First-principles data

When positive charge carriers (holes) in monoclinic AgAuTe (space group C2/m, No. 12) is calculated with r²SCAN+SOC (remark: The undoped crystal's own electrons and holes change the coefficient by 10 μV/K or more up to 10²¹ per cm³ at 300 K, up to 10²¹ at 600 K and up to 10²¹ at 900 K, and the second set's often at heavier doping and lower temperature too. Those values hang on the overlap, and on giving electrons and holes the same relaxation time. r2SCAN can close a real gap. HSE06 gives these bands no gap), the thermoelectric power (TEP) at 900 K with doping of 1e+18 per cubic centimetre is 19 uV/K, the thermoelectric power (TEP) at 900 K with doping of 1e+19 per cubic centimetre is 19 uV/K, the thermoelectric power (TEP) at 900 K with doping of 1e+20 per cubic centimetre is 22 uV/K and the thermoelectric power (TEP) at 900 K with doping of 1e+21 per cubic centimetre is 34 uV/K. When CrAl3 (space group I4/mmm) is calculated with HISS (remark: not the ground state), the net magnetization is 0.8 μB/atom.